First-principles data

Compound  Symmetry  Functional  Remark  Total spin moment [μB per formula unit]
Ag₁₆Be₇MnGe₈S₃₂  I4̄  r²SCANh  the magnetic order is undecided  5.00